Computed values

r²SCAN run on Ba2In2Sn (space group C2/m) finished: ΔE_hull = 89 meV per atom, cohesive energy per atom = 3.07 eV atom⁻¹, density of states at the Fermi level = 0.39 per eV per atom, unrenormalised electronic heat capacity coefficient = 4.60 mJ/(mol K²), crystal density = 5.46 g/cc, E_form (SOC) = -0.647 eV atom⁻¹
r2SCAN+U run on CuMn2CrO6 (space group #1) finished: ΔE_hull = 38 meV per atom, density of states at the Fermi level = 0.08 per eV per atom, unrenormalised electronic heat capacity coefficient = 2.0 mJ/(mol K²), crystal density = 5.41 g/cc
r²SCAN run on NbRhGa (space group #194) finished: ΔE_hull = 0.0 meV per atom, cohesive energy per atom = 5.53 eV atom⁻¹, density of states at the Fermi level = 0.44 per eV per atom, unrenormalised electronic heat capacity coefficient = 3.12 mJ/(mol K²), crystal density = 9.76 g/cc
r2SCAN+rVV10 run on La2SnP (space group #63) finished: ΔE_hull = 27 meV per atom, cohesive energy per atom = 5.22 eV atom⁻¹, density of states at the Fermi level = 0.48 per eV per atom, unrenormalised electronic heat capacity coefficient = 4.48 mJ/(mol K²), crystal density = 5.94 g/cc, E_form (SOC) = -1.357 eV atom⁻¹
r²SCAN run on ScTaRh6 (space group #225) finished: ΔE_hull = 0.0 meV per atom, cohesive energy per atom = 6.24 eV atom⁻¹, density of states at the Fermi level = 0.58 per eV per atom, unrenormalised electronic heat capacity coefficient = 11.04 mJ/(mol K²), crystal density = 12.02 g/cc, E_form (SOC) = -0.660 eV atom⁻¹
r2SCAN+rVV10 run on Sn5Te6 (space group C2/m) finished: ΔE_hull = 14 meV per atom, cohesive energy per atom = 3.19 eV atom⁻¹, density of states at the Fermi level = 0.45 per eV per atom, unrenormalised electronic heat capacity coefficient = 11.7 mJ/(mol K²), crystal density = 6.38 g/cc, E_form (SOC) = -0.242 eV atom⁻¹
r²SCAN run on Ca3Ga3Al2 (space group Cmcm) finished: ΔE_hull = 0.0 meV per atom, cohesive energy per atom = 3.25 eV atom⁻¹, density of states at the Fermi level = 0.27 per eV per atom, unrenormalised electronic heat capacity coefficient = 5.12 mJ/(mol K²), crystal density = 3.51 g/cc
r²SCAN run on Ca2Pd2Au (space group Immm) finished: ΔE_hull = 7 meV per atom, cohesive energy per atom = 3.92 eV atom⁻¹, density of states at the Fermi level = 0.30 per eV per atom, unrenormalised electronic heat capacity coefficient = 3.50 mJ/(mol K²), crystal density = 7.55 g/cc, E_form (SOC) = -0.762 eV atom⁻¹